Computed values

With r²SCAN+U with independent particles and r²SCAN+U's gap, we obtain for Ba8Y4CuW3O24 in I4/mmm an electronic permittivity by independent particles of 4.70, an absorption coefficient at 589 nm of 0.04 per μm and a limiting solar efficiency of a film 30 nm thick of 1.17 %.